At the r²SCAN level, SnGe3S8 in P1, No. 1 shows a volume of the unit cell of 300.9 Å³, a number of formula units Z of 1 and a volume per atom of 25.07 Å³.

According to BEEF-vdW, Ta2CoAl3 in R-3m, No. 166 has a unit-cell volume (hexagonal axes, 18 atoms) of 266.5 Å³.

At the r²SCAN level, Li3BiZn2O6 in C2/m, No. 12 shows a cell volume of 241.2 Å³, a number of atoms in the cell of 24 and a volume per atom of 10.05 Å³.

At the r²SCAN+U level, Li2FeSiO4 in Pmn21 shows a cell volume V of 164.2 Å³ and a number of atoms in the cell of 16.

According to PBEsol, CdP2 in I4122 has a volume of the conventional unit cell of 260.6 Å³ and a number of formula units Z of 4.

At the PET-OMat-S+D3(BJ) (machine-learned potential) level, Cd2HgSe3 in Cc, No. 9 shows a cell volume (24 atoms) of 695.2 Å³ and a volume per atom of 28.97 Å³.

At the r²SCAN level, Zr2Rh3Au in P-3m1, No. 164 shows a unit cell volume of 99.66 Å³, a number of formula units Z of 1 and a volume per atom of 16.61 Å³.

At the PET-OMat-S (machine-learned potential) level, CdSnO3 (cadmium metastannate) in R-3c, No. 167 shows a conventional cell volume (hexagonal axes) of 386.4 Å³ and a number of formula units Z of 6.

At the r²SCAN+rVV10 level, FePb2Sb in P21/m shows a unit cell volume (Z = 2) of 210.6 Å³.

According to r²SCAN, Al4As2Se3 in Imm2 has a cell volume V (18 atoms) of 437.9 Å³.

At the LDA level, MgNbPt2 in P4/mmm shows a unit cell volume (4 atoms) of 60.97 Å³.

According to PBEsol, ZnInN in P4/nmm, No. 129 has a cell volume (6 atoms) of 90.43 Å³.